1. SnGe3O8 (P2): SevenNet-l3i5 (machine-learned potential) cell volume V 122.6 Å³, number of formula units Z 1
2. Ti2PbBaO6 (I4mm): DFT (r2SCAN) volume of the conventional unit cell (20 atoms) 260.4 Å³